First-principles data

Within MACE-MPA-0 (machine-learned potential), Ti₄GeSi₇ in P4mm is found to have a unit cell volume of 169.9 Å³ and a number of atoms in the cell of 12.
Within PBE0, Na₂Zn₃(SeO₃)₄ in C2/c is found to have a unit cell volume (Z = 4) of 1239 Å³.
Within HISS, Pt2Co3Si4 in P3m1 is found to have a volume of the conventional unit cell (9 atoms) of 119.4 Å³.
Within DFT-PBEsol, In₃Ga₄N₆As in Cm is found to have a volume of the conventional unit cell of 403.3 Å³ and a number of formula units Z of 2.
Within DFT-PBEsol, SnCd₆S₃Se₄ in R3m is found to have a conventional cell volume (hexagonal axes) of 912.8 Å³ and a number of atoms in the cell of 42.
Within PET-OMAD-S (machine-learned potential), Cs₂RbTl₃I₆ in C2/m is found to have a volume of the conventional unit cell (24 atoms) of 1114 Å³.
Within DFT-PBEsol, Hg₂Mg₃ZnS₆ in Cm is found to have a unit-cell volume (24 atoms) of 549.1 Å³.
Li₄HgSb₂ in R3̄m was studied in r2SCAN+rVV10, where its unit-cell volume (hexagonal axes) equals 536.8 Å³ and its number of atoms in the cell equals 21.